cubic ScPt₃(110)/cubic ZnSe(110) junction by r²SCAN+rVV10 -> shortest interfacial contact distance 2.40 Å, interface dipole barrier 0.198 eV
amorphous Si87Ta13 oxide by r²SCAN (remark: a learned potential made the glass) -> formation energy -2.923 eV atom⁻¹
Co₂GaZr (space group P6₃/mmc) by r²SCAN -> Co 3d partial density of states at the Fermi level per eV per Co atom 0.48, Zr 4d partial density of states at the Fermi level per eV per Zr atom 0.59, Ga 4s partial density of states at the Fermi level per eV per Ga atom 0.033, Ga 4p partial density of states at the Fermi level per eV per Ga atom 0.40
Ba₃F₁₆Mg₄Sr (space group Cm) by r²SCAN -> electron Fröhlich coupling constant 5.38, electron polaron binding energy 221 meV, polaron effective mass m*_p (electron) 2.7 m₀, Fröhlich polaron coupling constant for holes 28.8, mean polar LO phonon energy 38 meV